First-principles data

NaPRb2 (P63/mmc) | PET-OMAD-S (machine-learned potential) | unit cell volume (Z = 2) 264.6 Å³ | volume per atom 33.07 Å³
Hf2LuN8Ta4 (P2/m) | GGA-PBEsol | cell volume (15 atoms) 174.8 Å³